GGA-PBEsol predicts that a neutral Ti-on-Cu antisite in TiCo4Cu in F-43m (24-atom cell, from the pure elements) has a defect formation energy of -1.50 eV.
r²SCAN+SOC gives a neutral Al-on-Sc antisite in ScPt6Al in P4/mmm (32-atom cell, from the pure elements) (remark: doubtful: it includes the strain energy of another functional's geometry) a defect formation energy of 1.73 eV.
r²SCAN+rVV10 gives the neutral Va_{Te} defect in AlGeTe₃ in No. 162 (Te-rich) a defect formation energy of 1.13 eV.
r²SCAN+D3(BJ) predicts that the neutral Oᵢ defect in Ca₂PdCuP₂ in No. 187 (24-atom cell, from the pure elements) has a defect formation energy of -2.86 eV.
vdW-DF2 predicts that a neutral Zn-on-Cd antisite (site 2 of 4) in Cd4ZnSTe4 in Cm (30-atom cell, from the pure elements) (remark: doubtful: it includes the strain energy of another functional's geometry) has a defect formation energy of -0.50 eV.
MACE-MPA-0 (machine-learned potential) gives the neutral Va_{Rh} defect in Ti₂RhCo₅ in No. 139 (32-atom cell, from the pure elements) a defect formation energy of 2.27 eV.
r²SCAN+rVV10 gives a neutral Se vacancy in 1T-SnSe2 in P-3m1 (Se-rich) a defect formation energy of 1.82 eV.
MACE-MPA-0 (machine-learned potential) predicts that a neutral N interstitial in IrAg2Zn5 in C2/m (32-atom cell, from the pure elements) has a defect formation energy of 1.65 eV.
AM05 predicts that a neutral Ba-on-Rb antisite in RbBaHgBi in F-43m (32-atom cell, from the pure elements) (remark: doubtful) has a defect formation energy of -0.77 eV.
r²SCAN predicts that the neutral Va_{Sm} defect in SmIr₂Ge₂ in No. 129 (Sm-rich) has a defect formation energy of 4.68 eV.
HSE predicts that a neutral B vacancy in UB2 in P6/mmm (36-atom cell, U-rich) (remark: doubtful: it includes the strain energy of another functional's geometry) has a defect formation energy of 2.79 eV.
r²SCAN gives the neutral Va_{O} defect in 6H-Ba₃InRu₂O₉ (site 6h at 0.51 0.02 0.25, O-rich) a defect formation energy of 3.60 eV.
r²SCAN predicts that the neutral Va_{Zn} defect in ordered Mg₀.₂₅Zn₀.₇₅O in No. 8 (Zn-rich) has a defect formation energy of 6.36 eV.
PBEsol+SOC predicts that the neutral Va_{Ca} defect in CaAu₇ in No. 225 (32-atom cell, Au-rich) (remark: doubtful: it includes the strain energy of another functional's geometry) has a defect formation energy of 0.99 eV.
HSE predicts that a neutral Cr vacancy (site 2 of 3) in TlCr5S8 in C2/m (28-atom cell, from the pure elements) (remark: not the ground state; doubtful: it includes the strain energy of another functional's geometry) has a defect formation energy of 5.15 eV.
r²SCAN gives the neutral Va_{Au} defect (12-fold site) in Au₅AgGa in No. 123 (28-atom cell, from the pure elements) a defect formation energy of 0.64 eV.